First-principles data

* orthorhombic Pr2ZrS5 [Pnma]: DFT-r2SCAN heat capacity at 50 K and constant volume 44.0 J/(mol K), heat capacity at 100 K and constant volume 108.8 J/(mol K), heat capacity at 200 K and constant volume 165.6 J/(mol K), heat capacity at 298 K and constant volume 183.2 J/(mol K), heat capacity at 600 K and constant volume 195.2 J/(mol K), heat capacity at 1000 K and constant volume 197.6 J/(mol K)
* rhombohedral CrSb3(PO4)6 [R3]: r²SCAN+U heat capacity at 50 K and constant volume 71 J/(mol K), heat capacity at 100 K and constant volume 201 J/(mol K), heat capacity at 200 K and constant volume 408 J/(mol K), heat capacity at 298 K and constant volume 534 J/(mol K), heat capacity at 600 K and constant volume 724 J/(mol K), heat capacity at 1000 K and constant volume 796 J/(mol K)
* Ba6IrP2Br3 [C2/m]: r²SCAN+rVV10 heat capacity at 50 K and constant volume 172 J/(mol K), heat capacity at 100 K and constant volume 248 J/(mol K), heat capacity at 200 K and constant volume 284 J/(mol K), heat capacity at 298 K and constant volume 292 J/(mol K), heat capacity at 600 K and constant volume 298 J/(mol K), heat capacity at 1000 K and constant volume 299 J/(mol K)
* orthorhombic CsCrO3Cl [Pnma]: DFT-r2SCAN heat capacity at 50 K and constant volume 54.0 J/(mol K), heat capacity at 100 K and constant volume 79.8 J/(mol K), heat capacity at 200 K and constant volume 105.0 J/(mol K), heat capacity at 298 K and constant volume 118.8 J/(mol K), heat capacity at 600 K and constant volume 137.4 J/(mol K), heat capacity at 1000 K and constant volume 144.6 J/(mol K)
* rhombohedral MnFe2Sb2(PO4)6 [R-3]: r²SCAN+U heat capacity at 50 K and constant volume 84 J/(mol K), heat capacity at 100 K and constant volume 224 J/(mol K), heat capacity at 200 K and constant volume 434 J/(mol K), heat capacity at 298 K and constant volume 564 J/(mol K), heat capacity at 600 K and constant volume 752 J/(mol K), heat capacity at 1000 K and constant volume 822 J/(mol K)
* rhombohedral MgIn4SnS8 [R3m]: DFT-r2SCAN heat capacity at 50 K and constant volume 99 J/(mol K), heat capacity at 100 K and constant volume 207 J/(mol K), heat capacity at 200 K and constant volume 298 J/(mol K), heat capacity at 298 K and constant volume 323 J/(mol K), heat capacity at 600 K and constant volume 343 J/(mol K), heat capacity at 1000 K and constant volume 347 J/(mol K)
* infinite-layer CaCuO2: DFT-r2SCAN heat capacity at 50 K and constant volume 10.0 J/(mol K), heat capacity at 100 K and constant volume 36.8 J/(mol K), heat capacity at 200 K and constant volume 69.6 J/(mol K), heat capacity at 298 K and constant volume 83.2 J/(mol K), heat capacity at 600 K and constant volume 94.8 J/(mol K), heat capacity at 1000 K and constant volume 98.0 J/(mol K)
* rhombohedral Zn2FeAl3O8 [R-3m]: r²SCAN+U heat capacity at 50 K and constant volume 17 J/(mol K), heat capacity at 100 K and constant volume 69 J/(mol K), heat capacity at 200 K and constant volume 176 J/(mol K), heat capacity at 298 K and constant volume 245 J/(mol K), heat capacity at 600 K and constant volume 316 J/(mol K), heat capacity at 1000 K and constant volume 337 J/(mol K)
* Eu2Sn2O7 [Fd-3m]: DFT-r2SCAN heat capacity at 50 K and constant volume 34 J/(mol K), heat capacity at 100 K and constant volume 94 J/(mol K), heat capacity at 200 K and constant volume 175 J/(mol K), heat capacity at 298 K and constant volume 217 J/(mol K), heat capacity at 600 K and constant volume 256 J/(mol K), heat capacity at 1000 K and constant volume 267 J/(mol K)
* příbramite (CuSbSe2): r²SCAN+rVV10 heat capacity at 50 K and constant volume 42.8 J/(mol K), heat capacity at 100 K and constant volume 74.0 J/(mol K), heat capacity at 200 K and constant volume 91.6 J/(mol K), heat capacity at 298 K and constant volume 96.0 J/(mol K), heat capacity at 600 K and constant volume 98.8 J/(mol K), heat capacity at 1000 K and constant volume 99.6 J/(mol K)
* triclinic Ba2SmMoO6 [P-1]: r²SCAN+U heat capacity at 50 K and constant volume 56 J/(mol K), heat capacity at 100 K and constant volume 117 J/(mol K), heat capacity at 200 K and constant volume 181 J/(mol K), heat capacity at 298 K and constant volume 210 J/(mol K), heat capacity at 600 K and constant volume 237 J/(mol K), heat capacity at 1000 K and constant volume 245 J/(mol K)
* tetragonal Sr2CaBN3 [P4/mmm]: DFT-r2SCAN heat capacity at 50 K and constant volume 32.9 J/(mol K), heat capacity at 100 K and constant volume 75.6 J/(mol K), heat capacity at 200 K and constant volume 118.3 J/(mol K), heat capacity at 298 K and constant volume 137.2 J/(mol K), heat capacity at 600 K and constant volume 158.9 J/(mol K), heat capacity at 1000 K and constant volume 168.0 J/(mol K)
* SrCaB5O9Cl·H2O [P1]: DFT-r2SCAN heat capacity at 50 K and constant volume 44 J/(mol K), heat capacity at 100 K and constant volume 110 J/(mol K), heat capacity at 200 K and constant volume 204 J/(mol K), heat capacity at 298 K and constant volume 274 J/(mol K), heat capacity at 600 K and constant volume 392 J/(mol K), heat capacity at 1000 K and constant volume 446 J/(mol K)
* Li2SrSiO4 [P3121]: DFT-r2SCAN heat capacity at 50 K and constant volume 14.4 J/(mol K), heat capacity at 100 K and constant volume 48.0 J/(mol K), heat capacity at 200 K and constant volume 104.8 J/(mol K), heat capacity at 298 K and constant volume 139.2 J/(mol K), heat capacity at 600 K and constant volume 179.2 J/(mol K), heat capacity at 1000 K and constant volume 191.2 J/(mol K)
* orthorhombic Ag3NbTe2Se2 [Cmm2]: r²SCAN+rVV10 heat capacity at 50 K and constant volume 87.2 J/(mol K), heat capacity at 100 K and constant volume 147.2 J/(mol K), heat capacity at 200 K and constant volume 182.4 J/(mol K), heat capacity at 298 K and constant volume 191.2 J/(mol K), heat capacity at 600 K and constant volume 197.6 J/(mol K), heat capacity at 1000 K and constant volume 198.4 J/(mol K)
* trigonal Mn2PdO6 [P-31m]: r²SCAN+U+rVV10 heat capacity at 50 K and constant volume 13.5 J/(mol K), heat capacity at 100 K and constant volume 40.5 J/(mol K), heat capacity at 200 K and constant volume 108.9 J/(mol K), heat capacity at 298 K and constant volume 154.8 J/(mol K), heat capacity at 600 K and constant volume 203.4 J/(mol K), heat capacity at 1000 K and constant volume 216.0 J/(mol K)